Mn5Si3O12 in Ia-3d by B3LYP (remark: in the listed cell's axes, as a mean over any domains of the calculated C2/c structure) -> C11 218 GPa, C12 96.7 GPa, C13 96.7 GPa, C33 218 GPa, C44 53.6 GPa, C66 53.6 GPa
ScIr2Ge in I4/mmm by SevenNet-0 (machine-learned potential) -> C11 -2.85 GPa, C12 385.7 GPa, C13 187.2 GPa, C33 239.7 GPa, C44 10.71 GPa, largest normal-mode wavenumber at the simulation cell's Brillouin-zone center 201.1 cm-1
tetragonal Fe₃Cu in P4/mmm, at the lattice parameters of Fe₃Ir by PET-OMat-S (machine-learned potential) -> C11 199.0 GPa, C12 27.87 GPa, C13 104.8 GPa, C33 114.6 GPa, C44 74.44 GPa
antifluorite Na₂S in Fm3̄m by SCAN -> C11 60.8 GPa, C12 18.8 GPa, C13 18.8 GPa; vs expt.: C11 = 81.4 GPa (antifluorite), C12 = 33.4 GPa (antifluorite)
rhombohedral AuBiTe₂ in R3̄m by PET-MAD-S 1.6 (machine-learned potential) -> C11 64.52 GPa, C12 57.25 GPa, C13 44.51 GPa, C33 71.49 GPa, C44 4.41 GPa
Pb3ZnS2Se2 in R3m by DFT-LDA (remark: doubtful: the cell is unstable against strain in DFT) -> C11 71.00 GPa, C12 68.72 GPa, C13 39.71 GPa, C33 49.23 GPa, C44 11.34 GPa
hexagonal SrHgAs in P6̄m2, at the lattice parameters of SrAuAs by PET-OMAD-S (machine-learned potential) -> C11 101.6 GPa, C12 107.3 GPa, C13 35.05 GPa, C33 74.24 GPa, C44 27.43 GPa
ZnPbSSe in P-6m2 by DFT-LDA -> C11 85.38 GPa, C12 68.60 GPa, C13 56.64 GPa, C33 150.6 GPa, C44 -157.3 GPa
inverse spinel NiFe₂O₄ in Imma by BLYP (remark: in the model cell's axes, which needn't be the real crystal's) -> C11 249 GPa, C12 101 GPa, C13 121 GPa, C33 230 GPa, C44 69.1 GPa, C66 49.9 GPa
tetragonal ordered KIn₀.₅Ga₀.₅S₂ in I4̄ by MACE-MPA-0 (machine-learned potential) (remark: doubtful: the cell is unstable against strain in DFT) -> C11 63.00 GPa, C12 21.16 GPa, C13 19.84 GPa, C33 24.64 GPa, C44 15.18 GPa